Computed values

With hybrid DFT (HSE06), we obtain for Zn3Be2S5 (Cm) a net spin moment of 0.00 μ_B/atom.

Calculations on tetragonal Zn<sub>8</sub>Be<sub>8</sub>Ge<sub>15</sub>RuN<sub>32</sub> (P-4) with B3LYP yield a net spin moment of 0.00 μ_B/atom.